First-principles data

[HSE06 + spin-orbit coupling] inverse perovskite InSc3C, holes in the valence band: S (600 K, doping 1e+18 cm⁻³) = -28 uV/K, S (600 K, doping 1e+19 cm⁻³) = -26 uV/K, S (600 K, doping 1e+20 cm⁻³) = 1 uV/K, S (600 K, doping 1e+21 cm⁻³) = 70 uV/K
[HSE06 + spin-orbit coupling] delafossite RhAgO2, holes in the valence band: S (600 K, doping 1e+18 cm⁻³) = 807 uV/K, S (600 K, doping 1e+19 cm⁻³) = 608 uV/K, S (600 K, doping 1e+20 cm⁻³) = 410 uV/K, S (600 K, doping 1e+21 cm⁻³) = 216 uV/K
[r2SCAN + spin-orbit coupling] rhenium nitride tetrachloride (ReNCl4) [I4, #79], conduction electrons (remark: The undoped crystal's own electrons and holes change the coefficient by 10 μV/K or more up to 10¹⁹ per cm³ at 900 K, and the second set's often at heavier doping and lower temperature too. Those values hang on the gap, and on giving electrons and holes the same relaxation time. r2SCAN usually makes a gap too narrow. HSE06 gives these bands a gap of 1.87 eV): S (600 K, doping 1e+18 cm⁻³) = -687 uV/K, S (600 K, doping 1e+19 cm⁻³) = -489 uV/K, S (600 K, doping 1e+20 cm⁻³) = -294 uV/K, S (600 K, doping 1e+21 cm⁻³) = -117 uV/K
[HSE06 + spin-orbit coupling] ZnBeTe2 [Pmn21], electrons: S (600 K, doping 1e+18 cm⁻³) = -661 uV/K, S (600 K, doping 1e+19 cm⁻³) = -464 uV/K, S (600 K, doping 1e+20 cm⁻³) = -273 uV/K, S (600 K, doping 1e+21 cm⁻³) = -107 uV/K
[r2SCAN + spin-orbit coupling] In6PtGe2O9 [Fm-3m, #225], conduction electrons: S (600 K, doping 1e+18 cm⁻³) = -518 uV/K, S (600 K, doping 1e+19 cm⁻³) = -328 uV/K, S (600 K, doping 1e+20 cm⁻³) = -164 uV/K, S (600 K, doping 1e+21 cm⁻³) = -51 uV/K
[r2SCAN + spin-orbit coupling] LaCaON [P4/mmm, #123], conduction electrons (remark: The undoped crystal's own electrons and holes change the coefficient by 10 μV/K or more up to 10¹⁹ per cm³ at 600 K and up to 10¹⁹ at 900 K, and the second set's often at heavier doping and lower temperature too. Those values hang on the gap, and on giving electrons and holes the same relaxation time. r2SCAN usually makes a gap too narrow. HSE06 gives these bands a gap of 0.90 eV): S (600 K, doping 1e+18 cm⁻³) = -158 uV/K, S (600 K, doping 1e+19 cm⁻³) = -281 uV/K, S (600 K, doping 1e+20 cm⁻³) = -142 uV/K, S (600 K, doping 1e+21 cm⁻³) = -64 uV/K
[HSE06 + spin-orbit coupling] PdCs2I6 [Fm-3m, #225], conduction electrons: S (600 K, doping 1e+18 cm⁻³) = -279 uV/K, S (600 K, doping 1e+19 cm⁻³) = -326 uV/K, S (600 K, doping 1e+20 cm⁻³) = -161 uV/K, S (600 K, doping 1e+21 cm⁻³) = -41 uV/K
[HSE06 + spin-orbit coupling] GaLa2N3 [C2/c, #15], conduction electrons: S (600 K, doping 1e+18 cm⁻³) = -642 uV/K, S (600 K, doping 1e+19 cm⁻³) = -445 uV/K, S (600 K, doping 1e+20 cm⁻³) = -256 uV/K, S (600 K, doping 1e+21 cm⁻³) = -102 uV/K